DFT results

When TaIr2Ag (Fm-3m) is calculated with PET-OMat-S (machine-learned potential), the unit cell volume is 256.2 Å³ and the number of formula units Z is 4.

We ran r²SCAN on Pt$_3$Mg$_5$Pr (Amm2) and found that its unit cell volume is 357.8 Å³, its number of formula units Z is 2 and its volume per atom is 19.88 Å³.

When In$_5$Hg$_2$Te$_2$ (Cmce) is calculated with r²SCAN+rVV10, the unit cell volume (Z = 4) is 1003 Å³ and the volume per atom is 27.86 Å³.

We ran r²SCAN+rVV10 on orthorhombic V2CaBaO7 (Pnma, #62) and found that its unit cell volume is 650.3 Å³, its number of formula units Z is 4 and its volume per atom is 14.78 Å³.

We ran r²SCAN on YNaGe$_2$O$_6$ (C2/c) and found that its unit cell volume is 544.8 Å³ and its number of atoms in the cell is 40.

We ran r²SCAN on Lu$_4$Se$_3$S (Pm$\bar{3}$m) and found that its unit cell volume is 170.8 Å³ and its number of atoms in the cell is 8.

When CSe$_2$ (Cmce) is calculated with HSE06+D3, the unit cell volume (12 atoms) is 398.6 Å³.

We ran r²SCAN+rVV10 on InYS$_2$ (R$\bar{3}$m) and found that its unit cell volume (hexagonal axes) is 303.6 Å³ and its number of formula units Z is 3.

When Ni$_2$Mn$_3$ (P4/mmm) is calculated with SevenNet-0 (machine-learned potential), the unit cell volume is 117.0 Å³ and the number of atoms in the cell is 10.

We ran CHGNet 0.3.0+D3(BJ) (machine-learned potential) on HfSSe (P3m1) and found that its unit cell volume (Z = 1) is 67.81 Å³.

We ran r²SCAN on beta-GaLiO$_2$ and found that its unit cell volume (Z = 4) is 172.2 Å³.

We ran GFN1-xTB (tight binding) on MoWSe4 (P-3m1) and found that its unit cell volume is 231.9 Å³, its number of atoms in the cell is 12 and its volume per atom is 19.33 Å³.

When Al$_5$Ga$_3$ (Cmmm) is calculated with r²SCAN, the unit cell volume is 261.6 Å³, the number of formula units Z is 2 and the volume per atom is 16.35 Å³.

When Ta$_2$Bi$_2$CaO$_9$ (C2/m) is calculated with r²SCAN+rVV10, the unit cell volume (28 atoms) is 374.4 Å³.

We ran r²SCAN on fluorite-type Al$_2$Pt (Fm$\bar{3}$m) and found that its unit cell volume (12 atoms) is 205.3 Å³.

We ran r²SCAN+rVV10 on Ni$_2$Li (Imma) and found that its unit cell volume (12 atoms) is 126.0 Å³.

When Ti$_2$SrBaO$_6$ (P4/mmm) is calculated with GGA-PBEsol, the unit cell volume (10 atoms) is 122.4 Å³.

We ran r²SCAN+U on MoMn$_2$O$_4$ (Fd$\bar{3}$m) and found that its unit cell volume is 680.4 Å³ and its number of formula units Z is 8.

When CdCs$_3$Cl$_5$ (I4/mcm) is calculated with r²SCAN+rVV10, the unit cell volume (36 atoms) is 1239 Å³ and the volume per atom is 34.43 Å³.

When GaSb (P4/mmm) is calculated with PET-MAD-S 1.6 (machine-learned potential), the unit cell volume (Z = 3) is 144.2 Å³ and the volume per atom is 24.03 Å³.

We ran MACE-MPA-0 (machine-learned potential) on AlAgCoTa (F$\bar{4}$3m) and found that its unit cell volume is 239.5 Å³ and its number of formula units Z is 4.

We ran SevenNet-0+D3(BJ) (machine-learned potential) on ZrAl$_2$PbO$_6$ (P4/mmm) and found that its unit cell volume (10 atoms) is 103.2 Å³.

When ZrCuSbO$_5$ (P2$_1$/c) is calculated with r²SCAN+rVV10, the unit cell volume is 764.8 Å³ and the number of formula units Z is 8.

We ran SevenNet-0 (machine-learned potential) on InB$_2$P$_3$ (P3m1) and found that its unit cell volume is 94.02 Å³ and its number of formula units Z is 1.